{"compound": "GeSi₂O₆", "space_group": "#5", "method": "PET-OMat-S (machine-learned potential)", "conventional cell volume [Å³]": 245.4, "number of formula units Z": 2}
{"compound": "cadmium telluride CdTe", "method": "Stillinger-Weber (force field)", "cell volume V (Z = 4) [Å³]": 271.8, "volume per atom [Å³]": 33.98}
{"compound": "lithium scandium telluride LiScTe₂", "space_group": "#164", "method": "r2SCAN", "unit cell volume [Å³]": 104.1, "number of atoms in the cell": 4}
{"compound": "intermetallic Sc₂MgHf", "space_group": "#25", "method": "PBEsol", "volume of the unit cell (4 atoms) [Å³]": 89.60}
{"compound": "ThCr2Si2-type YIr₂Si₂", "method": "PBEsol+SOC", "unit cell volume (Z = 2) [Å³]": 161.7}
{"compound": "Nb10Ge7", "space_group": "P-31m", "method": "r2SCAN", "cell volume [Å³]": 284.5, "number of atoms in the cell": 17}
{"compound": "barium strontium silver selenide Ba₃SrAg₄Se₆", "space_group": "#8", "method": "PBEsol", "volume of the unit cell [Å³]": 744.1, "number of atoms in the cell": 28, "volume per atom [Å³]": 26.58}
{"compound": "yttrium bismuth oxide YBiO₄", "space_group": "#15", "method": "PBEsol", "unit cell volume [Å³]": 313.2, "number of atoms in the cell": 24, "volume per atom [Å³]": 13.05}
{"compound": "KRbRuO2Cl4", "space_group": "I-4m2", "method": "r2SCAN", "unit cell volume (Z = 2) [Å³]": 447.3}
{"compound": "erbium iron boride ErFe₄B", "space_group": "#191", "method": "r2SCAN", "cell volume V [Å³]": 154.7, "number of atoms in the cell": 12}
{"compound": "intermetallic YNi₅", "space_group": "#191", "method": "PBEsol", "unit cell volume (Z = 1) [Å³]": 78.22, "volume per atom [Å³]": 13.04}
{"compound": "SnWS₂Se₂", "space_group": "#187", "method": "rVV10", "volume of the conventional unit cell [Å³]": 133.3, "number of atoms in the cell": 6}
{"compound": "intermetallic PdAuNiIn", "space_group": "#47", "method": "PET-OMat-S (machine-learned potential)", "cell volume V (4 atoms) [Å³]": 64.09, "volume per atom [Å³]": 16.02}
{"compound": "LaTiB4", "space_group": "P6/mmm", "method": "r2SCAN", "unit cell volume (6 atoms) [Å³]": 65.40}
{"compound": "lead zirconium titanium oxide Pb₂ZrTiO₆", "space_group": "#123", "method": "PBE", "conventional cell volume (10 atoms) [Å³]": 135.6}
{"compound": "LuCoC2", "space_group": "P4/nmm", "method": "PET-OMat-S (machine-learned potential)", "cell volume V [Å³]": 87.08, "number of atoms in the cell": 8}
{"compound": "In", "space_group": "#194", "method": "r2SCAN", "cell volume V (4 atoms) [Å³]": 105.4, "volume per atom [Å³]": 26.36}
{"compound": "Cs3PBr6", "space_group": "Fm-3m", "method": "SevenNet-0 (machine-learned potential)", "cell volume (40 atoms) [Å³]": 1688}
{"compound": "intermetallic HfTa₂", "space_group": "#227", "method": "vdW-DF-cx", "unit cell volume (Z = 8) [Å³]": 468.8}
{"compound": "NaMgSbO4", "space_group": "Pc", "method": "r2SCAN", "unit cell volume (14 atoms) [Å³]": 184.8}
{"compound": "YScSi₃Ge₃", "space_group": "#12", "method": "PET-OMat-S (machine-learned potential)", "unit cell volume [Å³]": 606.4, "number of atoms in the cell": 32}
{"compound": "Mn5CP2", "space_group": "C2/m", "method": "r2SCAN+rVV10", "unit-cell volume [Å³]": 363.8, "number of formula units Z": 4, "volume per atom [Å³]": 11.37}
{"compound": "Cu₄Sn₂Se₃STe₂", "space_group": "#1", "method": "r2SCAN", "unit cell volume [Å³]": 292.4, "number of atoms in the cell": 12, "volume per atom [Å³]": 24.37}
{"compound": "ordered CdSe₀.₂Te₀.₈", "space_group": "#160", "method": "PET-OMat-S (machine-learned potential)", "conventional cell volume (hexagonal axes, 30 atoms) [Å³]": 1051}